Simulation summary

We ran r2SCAN shifted to the HSE06 gap on Na2La2Ti3O10 [I4/mmm] and found that its n_∞ is 2.10, its high-frequency dielectric constant ε_∞ is 4.42, its refractive index at 589 nm is 2.16, its Δn(λ → ∞) is 0.039, its Δn at 589 nm is 0.036 and its Abbe's number is 27.
When CdS₃Zn₂ [#119] (under biaxial strain of -1.5% in the (001) plane) is calculated with vdW-DF-cx, the energy relative to the unstrained structure is 2.506 meV atom⁻¹ and the average in-plane normal stress (+ tensile, − compressive) is -1.146 GPa.
We ran r2SCAN meta-GGA on ordered Mg₀.₅Zn₀.₅O [#26] (remark: signs depend on the cell's orientation) and found that its piezoelectric strain tensor component d15 is 9.8 pC/N, its piezoelectric strain tensor component d24 is 9.5 pC/N, its piezoelectric strain tensor component d31 is 6.7 pC/N, its piezoelectric strain tensor component d32 is 7.2 pC/N and its piezoelectric strain tensor component d33 is -15.5 pC/N.
When AlCuGa₂Sr [#119] is calculated with r2SCAN meta-GGA, the distance between the nearest copper and gallium atoms is 2.56 Å, the distance between the nearest gallium and aluminum atoms is 2.56 Å and the distance between the nearest strontium and gallium atoms is 3.28 Å.
When CdHg5Se2Te4 [Cm] is calculated with optB88-vdW, the E_f is -0.2 eV per atom.
We ran r2SCAN meta-GGA on Au₂BiCa₃ [#164] and found that its plasma frequency is 2.55 eV, its Fermi velocity v_F (rms) is 4.99 ×10⁵ m/s, its ρλ is 41.7 ×10⁻¹⁶ Ω m², its lowest free-carrier plasma energy is 1.95 eV, its largest principal value of ω_p is 2.81 eV and its resistivity–mean free path product along the best axis is 35.4 ×10⁻¹⁶ Ω m².
When electrons in HfCuSiAs [P4/nmm] is calculated with r2SCAN+SOC (remark: The undoped crystal's own electrons and holes change the coefficient by 10 μV/K or more up to 10²¹ per cm³ at 300 K, up to 10²¹ at 600 K and up to 10²¹ at 900 K, and the second set's often at heavier doping and lower temperature too. Those values hang on the overlap, and on giving electrons and holes the same relaxation time. r2SCAN can close a real gap), the thermoelectric power (TEP) at 600 K with doping of 1e+18 per cubic centimetre is -14 μV/K, the thermoelectric power (TEP) at 600 K with doping of 1e+19 per cubic centimetre is -14 μV/K, the thermoelectric power (TEP) at 600 K with doping of 1e+20 per cubic centimetre is -13 μV/K and the thermoelectric power (TEP) at 600 K with doping of 1e+21 per cubic centimetre is -9 μV/K.
When Hf₃S₈Sr₂ [#12] is calculated with r2SCAN+rVV10, the electron effective mass along b is 0.44 m0, the electron effective mass m_e* at 3° from c is 1.2 m0 and the effective electron mass at 3° to the a* axis is 1.5 m0.